Simulation summary

Q: What does r2SCAN meta-GGA give for TlScS2 [P63/mmc]?
A: The 1D u_rms(Tl) at 298 K is 0.163 Å, the 1D u_rms(Sc) at 298 K is 0.091 Å and the 1D u_rms(S) at 298 K is 0.092 Å.

Task: estimate the HSE06 hybrid DFT result for Cd4BeSe5 [I-4].
Answer: calculated energy band gap 1.95 eV

Q: What does r2SCAN meta-GGA give for Heusler InPd2Lu [Fm-3m]?
A: The per-atom electron population of the occupied Lu(5d) states is 2.0, the normalized first moment of the occupied Lu 5d projected density of states about EF is -3.04 eV, the per-atom electron population of the occupied Lu(4f) states is 14, the normalized first moment of the occupied Lu 4f projected density of states about EF is -4.93 eV, the per-atom electron population of the occupied Pd(4d) states is 9.3 and the normalized first moment of the occupied Pd 4d projected density of states about EF is -3.30 eV.

Q: What does r2SCAN+rVV10 give for Cu2RbBr3 [Cmcm]?
A: The C44 is 12.1 GPa, the C55 is 16.7 GPa and the C66 is 6.8 GPa.

Q: What does a dielectric-dependent hybrid + spin-orbit coupling give for β-In0.25Ga1.75O3/β-Al0.25In0.25Ga1.5O3 on β-In0.25Ga1.75O3(010) (remark: this method failed a lab check: barrier for holes)?
A: The valence band offset Ev(first layer) − Ev(second layer) is -0.0416 eV.

Task: estimate the r2SCAN+rVV10 with HSE06 band edges result for the cubic NbFeSb (110)/tetragonal LaOF (100) heterojunction.
Answer: valence band offset Ev(film) − Ev(substrate) 3.35 eV and conduction band offset Ec(film) − Ec(substrate) -1.79 eV

Task: estimate the r2SCAN meta-GGA result for BiGaAu2 [Pmmn].
Answer: interband ε2 at 0.5 eV 102, interband ε2 at 0.75 eV 84, interband ε2 at 1 eV 55, interband ε2 at 1.25 eV 44, interband ε2 at 1.5 eV 37 and interband ε2 at 2 eV 18

Task: estimate the r2SCAN meta-GGA result for ScAgAu [I4mm] (remark: metallic, and in good metals electrons carry most of the heat).
Answer: electronic thermal conductivity κe at 300 K estimated using the Wiedemann-Franz law 73 W/m-K, B/G ratio 2.48, longitudinal wave speed cL 4.10 km s⁻¹, S-wave velocity VS 2.10 km s⁻¹, Debye sound velocity vD 2.35 km s⁻¹, characteristic Debye temperature Θ 265 K and minimum lattice thermal conductivity 0.66 W/m-K

Task: estimate the r2SCAN meta-GGA result for ordered Hf0.5Zr1.5Sn [P-4m2].
Answer: average Bader charge of Hf 0.47 e, average Bader charge of Zr 1.06 e and average Bader charge of Sn -1.83 e

Q: What does r2SCAN meta-GGA give for Au2Co3Ta2 [R-3m]?
A: The Ta–Co nearest-neighbor distance is 2.45 Å and the Co–Au nearest-neighbor distance is 2.60 Å.

Q: What does r2SCAN with HSE06 band edges give for Ga on InAlP2(001) (remark: this method failed a lab check: a barrier's change between two contacts on one III–V crystal; this method failed a lab check: a barrier's change between two nitrides or other such compounds on Si or Ge)?
A: The Schottky barrier Φn is 1.09 eV and the Schottky barrier Φp is 1.14 eV.

Q: What does SevenNet-0 (machine-learned potential) give for the (100) surface of Co2PrSi2 [I4/mmm] (t_film = 5.8 Å)?
A: The γ_surf is 1.50 J m-2.

Task: estimate the r2SCAN+rVV10 with HSE06 band edges result for the mercury vacancy (V_{Hg}) in ordered Mg0.25Hg0.25Cd0.5Se [I-42m] (under the most favorable growth conditions for the defect).
Answer: formation energy (EF = Eg/2) 1.90 eV

Q: What does r2SCAN+rVV10 with HSE06 band edges give for interstitial copper (Cu_{i}) in ε-molybdenum trioxide (chemical potentials set by the host's decomposition products) (remark: further charges may be stable)?
A: The formation energy (EF = Eg/2) is 0.66 eV.

Q: What does DFT-LDA give for ordered Hf0.75Zr0.25H2 [I4/mmm]?
A: The density of states N(E) averaged over approximately EF ± 0.4 eV is 0.191 states/eV per atom and the excess enthalpy over a mechanical mixture of I4/mmm ZrH2 and I4/mmm HfH2 is -1.471 meV per atom.

Q: What does r2SCAN meta-GGA give for ScLaPS [R3m]?
A: The formation enthalpy is -2.04 eV per atom.